| Crystal | Space group | Theory | Adsorption energy E_ads of O at the r2SCAN level [eV] | CO adsorption energy (r2SCAN) [eV] | ΔE(O*) − ΔE(CO*) computed with r2SCAN [eV] |
|---|---|---|---|---|---|
| Rh4Zn3Sb | I4/mmm | r²SCAN | 0.70 | -2.11 | 2.812 |